Computed values

Formula; Space group; Theory; Result
KNaMn2O4; P21/m, No. 11; r2SCAN+rVV10; "conventional cell volume 192.8 Å³; number of formula units Z 2"
Ba2MgN6C6O6; R-3, No. 148; DFT (PBEsol); "conventional cell volume (hexagonal axes, Z = 3) 705.6 Å³; volume per atom 11.20 Å³"